Computed values

r2SCAN+SOC run on Ca4SnSe5 (space group C2/m), electrons finished: thermopower S with 1e+18 carriers/cm³ at 900 K = -649 uV/K, thermopower S with 1e+19 carriers/cm³ at 900 K = -451 uV/K, thermopower S with 1e+20 carriers/cm³ at 900 K = -257 uV/K, thermopower S with 1e+21 carriers/cm³ at 900 K = -90 uV/K
r2SCAN meta-GGA run on Co2Ni3Pd (space group R-3m) finished: Ni atomic magnetic moment μ(Ni) = 0.85 Bohr magnetons, Pd atomic magnetic moment μ(Pd) = 0.30 Bohr magnetons
r2SCAN+rVV10 run on Ta2AgB3 (space group P-3m1) finished: E_form = -0.52 eV atom⁻¹
r2SCAN meta-GGA run on B2 SmZn finished: shear modulus = 28.0 GPa, elastic modulus = 72.2 GPa, ρ_calc = 7.56 g cm⁻³, bulk modulus (K) = 56.6 GPa
r2SCAN+rVV10 run on Cu3Sn(100) covered by Co2Si(001) finished: ideal work of separation = 2.98 J/m², smallest cross-interface atomic separation = 2.38 Å, work function of Co2Si minus that of Cu3Sn = 0.01 eV
HSE06+SOC run on CaAg2SnS4 (space group I-42m), electrons finished: thermopower S with 1e+18 carriers/cm³ at 900 K = -478 uV/K, thermopower S with 1e+19 carriers/cm³ at 900 K = -283 uV/K, thermopower S with 1e+20 carriers/cm³ at 900 K = -117 uV/K
HSE06 hybrid DFT run on Rb2TeCl2Br4 (space group I4/m, #87) finished: lowest optical phonon frequency at Γ (imaginary shown as negative) = -25.07 cm^-1
r2SCAN meta-GGA run on Dy3NiAlS7 (space group P63, #173) (remark: 4f levels left out) finished: energy above hull (E_hull) = 1 meV per atom, ρ_calc = 5.47 g cm⁻³, net magnetic moment excluding 4f moments = 0.00 μB per formula unit
r2SCAN with HSE06 band edges run on BaB2Se6 (space group Cmce, #64), point defect Sb_{Se}, on the 16g position, fractional coordinates 0.21, 0.19, 0.59 finished: charge-state transition level (0/+1) referenced to the VBM = 0.86 eV, charge-state transition level (0/+1) under the CBM = 1.85 eV, charge-state transition level (-1/0) referenced to the VBM = 1.31 eV, charge-state transition level (-1/0) under the CBM = 1.40 eV
DFT-LDA run on TaVSe4 (space group P2/m) finished: magnetization M = 0.17 Bohr magnetons per atom
r2SCAN meta-GGA run on Am2O2Cl (space group P-3m1, #164) finished: Cl NQCC (absolute value) = 3.97 MHz, highest ν_NQR(Cl) = 1.98 MHz
r2SCAN+rVV10 with HSE06 band edges run on Na2HgO2(001)/Rb2ZnCl4(001) heterojunction, lattice match 2 finished: barrier height for holes going from Na2HgO2 to Rb2ZnCl4 = 2.80 eV, barrier height for electrons going from Rb2ZnCl4 to Na2HgO2 = -0.370 eV
r2SCAN meta-GGA run on K2CeCuF8 (space group P-1) finished: effective electron mass in the a direction = 6.8 m₀
r2SCAN meta-GGA run on AgBTe2 (space group C2/m, #12) finished: mean distance between the Te site and its first-shell neighbors = 2.302 Å
r2SCAN meta-GGA run on BaHfAs2O8 (space group C2/m, #12), at a pressure of 4 GPa (remark: doubtful: two programs disagree under PBEsol) finished: distance from oxygen to the closest atom in its first coordination shell = 1.654 Å
r2SCAN0 run on LiI (space group Fm-3m) finished: calculated direct gap E_g^dir = 6.51 eV [experiment: band gap = 5.9 eV]